Simulation summary

Formula, Symmetry, Method, Remark, r42^ion [pm/V], r23^ion [pm/V], r33^ion [pm/V], r13^ion [pm/V], r51^ion [pm/V]
SnZnBaS4, Fdd2, r2SCAN and r2SCAN+rVV10, signs depend on the cell's orientation, -0.68, 0.15, 0.11, 0.10, 0.14